DFT results

La–O glass (40 at.% La and 60 at.% O), Gd$_{La}$ by HSE06 (remark: this method failed its lab check; a learned potential made the glass; the carrier often lies away from the defect) → standard deviation over sites of the transition level above valence band (0/-1) 0.14 eV
Hf–O glass (33.3 at.% Hf and 66.7 at.% O), Mg$_{Hf}$ by HSE06 (remark: this method failed its lab check; a learned potential made the glass; the carrier often lies away from the defect) → standard deviation over sites of the transition level above valence band (0/-1) 0.35 eV, standard deviation over sites of the transition level above valence band (0/-2) 0.13 eV
amorphous Y2O3, Si on Y's site by HSE06 (remark: this method failed its lab check; a learned potential made the glass) → standard deviation over sites of the transition level above valence band (+1/-1) 0.21 eV
Hf–Si–N–O glass (18.2 at.% Hf, 18.2 at.% Si, 18.2 at.% N and 45.5 at.% O), C$_{O}$ by HSE06 (remark: this method failed its lab check in oxides; a learned potential made the glass) → standard deviation over sites of the transition level above valence band (+2/+1) 0.38 eV, standard deviation over sites of the transition level above valence band (+1/0) 0.26 eV, standard deviation over sites of the transition level above valence band (0/-1) 0.38 eV, standard deviation over sites of the transition level above valence band (-1/-2) 0.24 eV, standard deviation over sites of the transition level above valence band (+2/0) 0.28 eV, standard deviation over sites of the transition level above valence band (+1/-1) 0.23 eV
amorphous Si3N4, interstitial Br by HSE06 (remark: this method failed its lab check in oxides; a learned potential made the glass) → standard deviation over sites of the transition level above valence band (+1/0) 0.44 eV, standard deviation over sites of the transition level above valence band (0/-1) 0.34 eV, standard deviation over sites of the transition level above valence band (+1/-1) 0.38 eV
amorphous SiO2, Br on O's site by HSE06 (remark: this method failed its lab check; a learned potential made the glass; HSE06 spreads holes too much in silica; the carrier often lies away from the defect) → standard deviation over sites of the transition level above valence band (+1/0) 0.24 eV, standard deviation over sites of the transition level above valence band (0/-1) 0.74 eV, standard deviation over sites of the transition level above valence band (+1/-1) 0.39 eV
Ti–O glass (33.3 at.% Ti and 66.7 at.% O), C$_{i}$ by HSE06 (remark: this method failed its lab check; a learned potential made the glass; the carrier often lies away from the defect) → standard deviation over sites of the transition level above valence band (+4/+3) 0.20 eV
La–Si–O glass (18.2 at.% La, 18.2 at.% Si and 63.6 at.% O), B$_{Si}$ by HSE06 (remark: this method failed its lab check; a learned potential made the glass) → standard deviation over sites of the transition level above valence band (0/-1) 0.22 eV
amorphous TeO2, holes trapped by the film itself by HSE06 (remark: this method failed its lab check; a learned potential made the glass) → standard deviation over sites of the transition level above valence band (+2/+1) 0.26 eV, standard deviation over sites of the transition level above valence band (+1/0) 0.07 eV, standard deviation over sites of the transition level above valence band (+2/0) 0.14 eV
La–Al–O glass (20 at.% La, 20 at.% Al and 60 at.% O), Si$_{O}$ by HSE06 (remark: this method failed its lab check; a learned potential made the glass) → standard deviation over sites of the transition level above valence band (+2/-2) 0.18 eV